DFT results

Crystal	Space group	Theory	Result
BaRuIrB2 (barium ruthenium iridium boride)	I-4m2	r2SCAN meta-GGA	average Ba Bader charge 1.31 e; average Ru Bader charge -0.24 e; average Ir Bader charge -0.73 e; average B Bader charge -0.17 e
NaInPu2Cl8 (sodium indium plutonium chloride)	P2/m	r²SCAN+U	average Na Bader charge 0.90 e; average In Bader charge 0.83 e; average Pu Bader charge 2.08 e; average Cl Bader charge -0.73 e
RbTl2In3Cl6 (rubidium thallium indium chloride)	C2/m	r²SCAN+rVV10	average Rb Bader charge 0.85 e; average Tl Bader charge 0.72 e; average In Bader charge 0.78 e; average Cl Bader charge -0.77 e
Pd-In-Ga compound Pd9InGa2	P4/mmm	r2SCAN meta-GGA	average Pd Bader charge -0.25 e; average In Bader charge 0.85 e; average Ga Bader charge 0.69 e
Gd3InN (gadolinium indium nitride)	Pm-3m	r2SCAN meta-GGA	average Gd Bader charge 1.34 e; average In Bader charge -2.11 e; average N Bader charge -1.92 e
BaHf4S8 (barium hafnium sulfide)	R-3m	r²SCAN+rVV10	average Ba Bader charge 1.55 e; average Hf Bader charge 2.12 e; average S Bader charge -1.25 e
Rb2BaPb2S4 (rubidium barium lead sulfide)	C2/m	r²SCAN+rVV10	average Rb Bader charge 0.82 e; average Ba Bader charge 1.44 e; average Pb Bader charge 0.76 e; average S Bader charge -1.15 e
Sr2CuAgP2	P-6m2	r2SCAN meta-GGA	average Sr Bader charge 1.44 e; average Cu Bader charge -0.04 e; average Ag Bader charge -0.24 e; average P Bader charge -1.30 e
GeO	Pbcm	r²SCAN+rVV10	average Ge Bader charge 1.31 e; average O Bader charge -1.31 e
Zr3TiSb2	Immm	r2SCAN meta-GGA	average Zr Bader charge 1.03 e; average Ti Bader charge 0.66 e; average Sb Bader charge -1.88 e
Mn-Cu-Ga compound MnCu5Ga2	P4/mmm	r2SCAN meta-GGA	average Mn Bader charge 0.65 e; average Cu Bader charge -0.18 e; average Ga Bader charge 0.12 e
AgPdSe2 (silver palladium selenide)	R3m	r2SCAN meta-GGA	average Ag Bader charge 0.32 e; average Pd Bader charge 0.30 e; average Se Bader charge -0.31 e
Cs2Li2CaI6	C2/m	r²SCAN+rVV10	average Cs Bader charge 0.85 e; average Li Bader charge 0.89 e; average Ca Bader charge 1.53 e; average I Bader charge -0.83 e
La-Ir-Zn compound La2IrZn7	P-4m2	r2SCAN meta-GGA	average La Bader charge 1.52 e; average Ir Bader charge -1.25 e; average Zn Bader charge -0.26 e
Sc6Rh5Pd	Immm	r2SCAN meta-GGA	average Sc Bader charge 1.58 e; average Rh Bader charge -1.61 e; average Pd Bader charge -1.42 e
Li3Tl3PdO8 (lithium thallium palladium oxide)	R-3m	r2SCAN meta-GGA	average Li Bader charge 0.91 e; average Tl Bader charge 1.52 e; average Pd Bader charge 1.47 e; average O Bader charge -1.10 e